Computed values

At the r2SCAN+rVV10 with HSE06 band edges level, titanium replacing vanadium in α-vanadium pentoxide (Pmmn) shows a ZPL of the conduction-band-to-defect transition (initial charge state 0) of 1.94 eV, a relaxation energy for electron capture in charge state 0 of 1.18 eV, an average vibrational quantum for electron capture by a centre of charge 0 of 72 meV, a lower limit of the Huang-Rhys parameter for electron capture at q = 0 of 16.3 and a free-to-bound emission peak (radiative electron capture, initial q = 0) of 0.77 eV.
At the r2SCAN+rVV10 level, neutral antisite sulfur on the tin sublattice in rhombohedral Sn3PtS7Te (R3m) (24-atom cell, from the pure elements) (remark: doubtful: it includes the strain energy of another functional's geometry) shows a formation enthalpy of 2.80 eV.
At the DFT-HSE06 level, hexagonal Ni7Ag2 (P-62m) (remark: doubtful: the cell isn't fully relaxed) shows a D(E) averaged from about 0.2 eV below to about 0.2 eV above EF of 0.327 states/eV per atom, a DOS spin polarization near EF of -29.82 % and a largest local spin magnetic moment μ_spin of 1.022 μ_B.
According to DFT-r2SCAN, the (012) face of orthorhombic V3N2 (Pmn21) has a surface energy per unit area of 2.64 J/m^2.
At the DFT-r2SCAN level, Ge substituting for Sb in Ca3InNSb2 (Immm) (1 in 10) shows a substitutional energy of 1.62 eV.
According to DFT-r2SCAN, rhombohedral K2Cd(CO3)2 (R-3m) has an occupation n_2p per O atom of 4.9 and a VBM-referenced center of mass of the occupied O 2p partial DOS of -3.19 eV.
According to r2SCAN+U+rVV10, monoclinic TlFe2Br8 (C2/m) has a minimum Fe–Br interatomic distance of 2.30 Å and a minimum Tl–Br interatomic distance of 2.92 Å.
At the DFT-r2SCAN level, orthorhombic SrGeOS (Pbcm) shows a distance to the convex hull of 105 meV atom⁻¹, an E_coh of 4.71 eV atom⁻¹ and a ρ_calc of 3.97 g/cc.
According to DFT-r2SCAN, elpasolite Na2LiAlH6 has a max. Γ phonon freq. (computed cell) of 1703 cm^-1.
According to DFT-HSE06, tetragonal Ag2MgAlS4 (I-4) has a largest sphere-integrated Ag moment magnitude of 0.18 μ_B and a largest sphere-integrated S moment magnitude of 0.11 μ_B.
According to DFT-HSE06, trigonal Rb2PtC2 (P-3m1) has a calculated minimum vertical gap between the valence and conduction bands of 1.79 eV, a calculated SOC-corrected band gap of 1.48 eV and a calculated smallest direct gap including spin–orbit coupling (SOC) of 1.48 eV.
According to r2SCAN with HSE06 band edges, aluminum replacing zinc in monoclinic Zn2WO4 (C2/c) (in the growth that favours it most) has a formation energy (charge +1, Fermi level at VBM) of 1.14 eV and a formation energy (charge 0, Fermi level at VBM) of 2.42 eV.